Calculated properties

With r2SCAN+rVV10, we obtain for scrutinyite-type tin(IV) oxide a frequency of the lowest-lying optical mode of 144 cm⁻¹, a frequency of the highest optical mode at the Γ point (LO–TO splitting included) of 752 cm⁻¹ and a total hyperbolic bandwidth of 339 cm⁻¹.